Compound; Space group; Theory; E_hull [meV/atom]; Cohesive energy per atom [eV atom⁻¹]; Fermi-level density of states [per eV per atom]; γ_band [mJ/(mol K²)]; Density [g/cm^3]
monoclinic CaLa2ZrAs4; P2/m; r²SCAN+rVV10; 65; 5.17; 0.12; 2.32; 5.69